Computed values

## RbHSeO₄ (space group #1)
r²SCAN results
elastic constant (C11): 44.3 GPa
elastic constant (C12): 7.5 GPa
elastic constant (C13): 15.6 GPa
elastic constant (C22): 34.7 GPa
elastic constant (C23): 9.2 GPa
elastic constant (C33): 37.4 GPa

## Hf3Pd2Zn3 (space group P-62m)
r²SCAN results
states at the Fermi level per eV per atom of its element (Hf 5d): 1.17
states at the Fermi level per eV per atom of its element (Pd 4d): 0.19
states at the Fermi level per eV per atom of its element (Zn 3d): 0.016

## ordered Ga₀.₇₅Al₀.₂₅P₀.₅Sb₀.₅ (space group #156), +1% uniaxial strain along [11-20]
SCAN results
density of states within about 0.2 eV of the Fermi level: 0.031 states/eV per atom

## Ba(AsF₆)₂ (space group #2)
HSE results
calculated least direct gap: 8.02 eV
calculated band gap with spin-orbit coupling: 8.02 eV

## R-3 Te4O9(0001) on P63/mmc MoTe2(0001)
r2SCAN+rVV10 with HSE06 band edges results
valence offset (film less substrate): -2.29 eV
conduction offset (film less substrate): 0.123 eV

## Y₈Ge₃Te₄Se (space group #166)
r2SCAN+rVV10 results
net magnetic moment: 0.00 μB per atom

## MnAl2 (space group C2/c)
r²SCAN results
net magnetic moment: 0.00 μB per atom

## GeS(001) [Pnma] deposited on ZnP₂(001) [P4₃2₁2]
r2SCAN+rVV10 results
work of separation: 0.41 J/m²
shortest distance across: 2.38 Å
interface dipole: -0.11 eV

## MgZn₂O₃ (space group #71)
r²SCAN results
shear modulus: 90 GPa
Young's modulus: 231 GPa

## OsAl₂ (space group #139), positive charge carriers (holes)
r2SCAN + SOC results
remark: The undoped crystal's own electrons and holes change the coefficient by 10 μV/K or more up to 10¹⁸ per cm³ at 600 K and up to 10¹⁹ at 900 K, and the second set's often at heavier doping and lower temperature too. Those values hang on the gap, and on giving electrons and holes the same relaxation time. HSE06 gives these bands a gap of 1.05 eV
highest power factor over relaxation time (300 K): 16 ×10¹⁰ W/(m K² s)
highest power factor over relaxation time (600 K): 52 ×10¹⁰ W/(m K² s)
highest power factor over relaxation time (900 K): 96 ×10¹⁰ W/(m K² s)

## K4PdPtAs2 (space group C2/m)
HSE results
calculated band gap: 0.00 eV

## Ge2B2O5 (space group P1)
r²SCAN results
elastic constant (C44): 44.8 GPa
elastic constant (C55): 49.9 GPa
elastic constant (C66): 17.2 GPa
elastic constant (C14): -2.7 GPa
elastic constant (C15): 7.3 GPa
elastic constant (C16): 2.6 GPa

## C₈H₉NOS (space group #2), at 3 GPa
r2SCAN+D3(BJ) results
hole mass (harmonic mean over directions): 2.019 m_e

## Ba₂CaAu₄Ge₃ (space group #115)
r²SCAN results
formation energy: -0.61 eV per atom

## ZrNiGe(100) surface (space group #62), 6.5 Å film
GAM results
remark: doubtful: it includes the strain energy of another functional's geometry
surface energy: 2.36 J/m²

## Rb2YGaCl6 (space group R-3)
r2SCAN+rVV10 results
energy above hull: 82 meV/atom
cohesive energy: 3.87 eV/atom
density: 2.91 g/cm³

## Co2MnO5(OH) (space group Pmn21)
r²SCAN results
remark: the magnetic order is undecided
net magnetic moment: 0.00 μB per atom

## SrLaCuGaO₅ (space group #9)
r²SCAN results
Neel temperature: 213 K
mean field temperature: 410 K
Curie Weiss temperature: -262 K
magnon bandwidth: 437 meV
fastest magnon speed: 150 km/s
slowest magnon speed: 14 km/s

## Zr₂Pt₂GaSb (space group #122), oxygen-on-antimony substitution
r2SCAN with HSE06 band edges results
remark: further charges may be stable
zero phonon line (hole capture at charge -2): 0.99 eV
relaxation energy (hole capture at charge -2): 0.10 eV
mean phonon energy (hole capture at charge -2): 23 meV
lower bound on the Huang Rhys factor (hole capture at charge -2): 4.6
classical barrier to nonradiative capture (hole capture at charge -2): 1.91 eV
emission peak if radiative (hole capture at charge -2): 0.89 eV

## Cu₂CdPbS₂Se₂ (space group #42)
GGA-PBEsol results
lowest optical phonon at the zone centre (negative if imaginary): 52.27 cm⁻¹

## Mn₂(PO₄)(P₂O₇) (space group #2)
r2SCAN+U results
hole mass (at 8° from [1−11]): 3.9 m_e
hole mass (at 17° from [10−1]): 7.4 m_e
hole mass (at 12° from [110]): 22 m_e

## BaSiTe3 (space group P-1)
GGA-PBEsol results
volume: 35.0 Å³ per atom

## Hf₂PdPtSn₂ (space group #6)
r²SCAN results
bulk modulus: 143 GPa

## Heusler YAu₂In
r²SCAN results
reflectance (450 nm): 51 %
reflectance (550 nm): 76 %
reflectance (633 nm): 80 %
reflectance (650 nm): 81 %

## B2 FeRh (space group #221)
r²SCAN results
unscreened plasma energy of free electrons: 5.63 eV
lowest plasmon: 8.62 eV
sunlight absorbed by an opaque piece: 41 %
daylight through a 10 nm film: 15 %
mean interband ε2 from 800 to 2500 nm: 19

## cubic BaSnO₃ (space group #221), at 600 K
r²SCAN results
median free path (heat carriers): 6.6 nm
median speed (heat carriers): 3.3 km/s
median lifetime (heat carriers): 2.9 ps

## SnVSe₄ (space group #12)
r2SCAN+rVV10 results
resistivity times mean free path along worst axis: 121 ×10⁻¹⁶ Ω m²

## Mg2Zr2Ir3 (space group R-3m)
r²SCAN results
permittivity at 633 nm (ε1): -2.0
permittivity at 633 nm (ε2): 18

## Sr₄PbO₅ (space group #79)
r²SCAN results
highest phonon frequency: 488 cm-1
highest longitudinal phonon frequency at gamma: 485 cm-1
mean phonon frequency: 209 cm-1
Debye temperature of the mean phonon frequency: 401 K
widest phonon gap: 0 cm-1
zero point energy: 38.9 meV/atom

## CaIrN (space group #131)
r²SCAN results
states at Fermi level with spin-orbit coupling: 0.31 per eV per atom
cohesive energy with spin-orbit coupling: 5.17 eV/atom

## Yb₂IrGe₂ (space group #12)
r²SCAN results
bulk modulus: 86 GPa

## ordered Sr₀.₅Ca₀.₅OHBr (space group #156)
r2SCAN shifted to the HSE06 gap results
refractive index at 589 nm (across c): 1.75
refractive index at 589 nm (along c): 1.76